Calculated properties

Ga1 Ti2 (P63/mmc); DFT-r2SCAN; Ti 3d orbital occupancy per atom 2.9; centroid of the occupied Ti 3d PDOS (EF = 0) -1.32 eV; Ga 4s orbital occupancy per atom 1.2; centroid of the occupied Ga 4s PDOS (EF = 0) -6.80 eV; Ga 4p orbital occupancy per atom 2.7; centroid of the occupied Ga 4p PDOS (EF = 0) -2.38 eV
Cl8 In2 Rb1 Ta1 (P2/m); r²SCAN+rVV10; Cl 3p orbital occupancy per atom 5.4; DOS-weighted average of E − E_VBM over occupied Cl 3p states -3.46 eV
Bi1 Cu3 Fe1 O12 Sr3 Y2 (Amm2); r²SCAN+U; Y 4d orbital occupancy per atom 1.2; DOS-weighted average of E − E_VBM over occupied Y 4d states -3.70 eV; Bi 6s orbital occupancy per atom 1.8; DOS-weighted average of E − E_VBM over occupied Bi 6s states -9.76 eV; Bi 6p orbital occupancy per atom 1.5; DOS-weighted average of E − E_VBM over occupied Bi 6p states -3.64 eV
LiPaS3 (C2/m); r²SCAN+rVV10; Pa 6d orbital occupancy per atom 2.7; Pa 5f orbital occupancy per atom 1.7; DOS-weighted average of E − E_VBM over occupied Pa 5f states -0.97 eV; S 3p orbital occupancy per atom 4.5; DOS-weighted average of E − E_VBM over occupied S 3p states -1.50 eV
Ta7Fe6 (R-3m); DFT-r2SCAN; Ta 5d orbital occupancy per atom 4.1; centroid of the occupied Ta 5d PDOS (EF = 0) -2.27 eV; Fe 3d orbital occupancy per atom 6.7; centroid of the occupied Fe 3d PDOS (EF = 0) -2.56 eV
H5 K3 Mn1 (I4/mcm); DFT-r2SCAN; K 3p orbital occupancy per atom 6.0; DOS-weighted average of E − E_VBM over occupied K 3p states -13.18 eV; Mn 3d orbital occupancy per atom 5.3; DOS-weighted average of E − E_VBM over occupied Mn 3d states -2.12 eV; H 1s orbital occupancy per atom 1.5; DOS-weighted average of E − E_VBM over occupied H 1s states -1.59 eV
Ba2RhZnN (P4/mmm); r²SCAN+rVV10; N 2p orbital occupancy per atom 4.2; centroid of the occupied N 2p PDOS (EF = 0) -4.05 eV
La1 Rh4 Sc5 (P4/mmm); DFT-r2SCAN; La 5d orbital occupancy per atom 2.7; centroid of the occupied La 5d PDOS (EF = 0) -1.06 eV; La 4f orbital occupancy per atom 0.1; centroid of the occupied La 4f PDOS (EF = 0) -0.59 eV; Sc 3d orbital occupancy per atom 1.7; centroid of the occupied Sc 3d PDOS (EF = 0) -2.41 eV
Tutton salt Rb2Zn(SO4)2·6H2O; DFT-r2SCAN; S 3p orbital occupancy per atom 1.2; DOS-weighted average of E − E_VBM over occupied S 3p states -5.57 eV; O 2p orbital occupancy per atom 5.0; DOS-weighted average of E − E_VBM over occupied O 2p states -2.98 eV
Ac2 La1 Na3 Te6 (C2/m); r²SCAN+rVV10; La 5d orbital occupancy per atom 1.8; La 4f orbital occupancy per atom 0.2; DOS-weighted average of E − E_VBM over occupied La 4f states -0.74 eV; Ac 6d orbital occupancy per atom 1.9; Ac 5f orbital occupancy per atom 0.4; DOS-weighted average of E − E_VBM over occupied Ac 5f states -1.94 eV
C15 Cr5 La12 (P-62m); DFT-r2SCAN; C 2p orbital occupancy per atom 3.1; centroid of the occupied C 2p PDOS (EF = 0) -3.04 eV
BaRu(AsO4)2 (P-3); DFT-r2SCAN; Ba 5p orbital occupancy per atom 6.0; DOS-weighted average of E − E_VBM over occupied Ba 5p states -11.86 eV; Ru 4d orbital occupancy per atom 5.8; DOS-weighted average of E − E_VBM over occupied Ru 4d states -3.71 eV; As 4s orbital occupancy per atom 0.5; DOS-weighted average of E − E_VBM over occupied As 4s states -9.99 eV
LiMgPdSn-type MnFeCoSi; DFT-r2SCAN; Si 3p orbital occupancy per atom 3.2; centroid of the occupied Si 3p PDOS (EF = 0) -4.75 eV
Hg5 Se1 Te4 (R3m); r²SCAN+rVV10; Hg 5d orbital occupancy per atom 10; centroid of the occupied Hg 5d PDOS (EF = 0) -7.08 eV; Te 5s orbital occupancy per atom 1.9; centroid of the occupied Te 5s PDOS (EF = 0) -11.38 eV; Te 5p orbital occupancy per atom 4.8; centroid of the occupied Te 5p PDOS (EF = 0) -2.52 eV
Mg1 Ni4 Sn1 (F-43m); DFT-r2SCAN; Ni 3d orbital occupancy per atom 8.9; centroid of the occupied Ni 3d PDOS (EF = 0) -1.86 eV; Sn 5s orbital occupancy per atom 1.6; centroid of the occupied Sn 5s PDOS (EF = 0) -8.34 eV; Sn 5p orbital occupancy per atom 3.2; centroid of the occupied Sn 5p PDOS (EF = 0) -4.41 eV
C6H8FeKN3O10 (P2/c); r²SCAN+U+rVV10; K 3p orbital occupancy per atom 6.0; DOS-weighted average of E − E_VBM over occupied K 3p states -12.38 eV; Fe 3d orbital occupancy per atom 6.1; DOS-weighted average of E − E_VBM over occupied Fe 3d states -3.61 eV; C 2p orbital occupancy per atom 1.9; DOS-weighted average of E − E_VBM over occupied C 2p states -7.19 eV